tetragonal La2AuAl7 in P4mm, #99 was studied in PET-OMAD-S (machine-learned potential), where its mean atomic volume equals 20.4 Å3/atom.